First-principles data

Crystal, Symmetry, Method, Result
Sc-In compound Sc₅In₃, "I4/mmm, #139", MACE-MPA-0 (machine-learned potential), volume of the unit cell (Z = 2) 371.4 Å³; volume per atom 23.21 Å³
WF4, Fmmm, r²SCAN+U, volume of the unit cell 259.0 Å³; number of atoms in the cell 20
Mo₂Ti₂CN₃, "P3m1, #156", PBE, volume of the unit cell (Z = 1) 80.96 Å³
PbSnI₄ (lead tin iodide), "C2/m, #12", r²SCAN+rVV10, volume of the unit cell 500.9 Å³; number of atoms in the cell 12; volume per atom 41.74 Å³
nevskite (BiSe), -, GFN1-xTB (tight binding), volume of the unit cell 320.4 Å³; number of atoms in the cell 12
Li₂GeO₃, "Cmc2₁, #36", rigid-ion Morse (force field), volume of the unit cell 264.0 Å³; number of atoms in the cell 24
W₂HfTiO₈ (tungsten hafnium titanium oxide), "Pmmm, #47", PBEsol, volume of the unit cell (12 atoms) 135.5 Å³
Au2Se2BrCl, P1, r²SCAN+D3(BJ), volume of the unit cell 161.5 Å³; number of formula units Z 1
CoZr₄S₈ (cobalt zirconium sulfide), "C2/m, #12", r2SCAN, volume of the unit cell 532.7 Å³; number of atoms in the cell 26; volume per atom 20.49 Å³
Y2SiSe, R-3m, PET-OMAD-S (machine-learned potential), "volume of the unit cell (hexagonal axes, 12 atoms) 286.0 Å³"
Sr₆O₅Cl₂, "R3̄m, #166", r²SCAN+rVV10, volume of the unit cell (hexagonal axes) 763.2 Å³; number of atoms in the cell 39
Li₂FeAlO₄ (lithium iron aluminum oxide), "C222₁, #20", r²SCANh, volume of the unit cell 348.5 Å³; number of atoms in the cell 32